cesium beryllium fluoride CsBeF3 (Pnma, No. 62) by HSE06 -> calculated min. direct gap 9.23 eV
BaB2PbO6 (R-3, No. 148) by v2-sregTM -> harmonic mean of the directional hole effective masses 2.866 m0
intermetallic BaRhIn (C2/m, No. 12) by r²SCAN -> C46 5.3 GPa
amorphous Hf51Al49 oxide by r2SCAN+rVV10 (remark: a learned potential made the glass) -> specific mass 7.04 g/cc
intermetallic W3In (Pm-3n, No. 223) by HSE12s -> lowest zone-center optical phonon frequency (negative if imaginary) 79.06 cm-1
intermetallic NiRu2 (C2/c, No. 15) by r²SCAN -> cell volume per atom 13 Å³/atom
HgVTeO6 (C2/c, No. 15) by r²SCAN -> magnitude of ms(V) with SOC 0.74 μB
Co2Pt (Cm) by r²SCAN -> formation enthalpy -0.1 eV/atom
Ga2SeS2 (Cc) by r²SCAN -> K0 37 GPa
potassium manganese selenide K2MnSe3 (C2/c, No. 15) by r2SCAN+rVV10 -> magnetic moment at the Mn site 3.22 μB
rubidium sodium rhodium fluoride Rb2NaRhF6 (Fm-3m, No. 225), at T = 300 K by r²SCAN -> 100 × F_cubic/F_harmonic at classical thermal displacements 21, four-phonon scattering as a percentage of all scattering of heat-carrying phonons 26, Wigner coherence term as a percentage of total κL 11
cesium beryllium titanium telluride CsBeTiTe3 (P21/m, No. 11) by r2SCAN+rVV10 -> magnitude of ms(Ti) with SOC 0.91 μB, total ms (with SOC) 1.00 μB per formula unit